formula, theory, remark, magnetic moment [μB/formula unit]
α-FeLiPO₄, PBEsol, in its own antiferromagnetic order, 0.00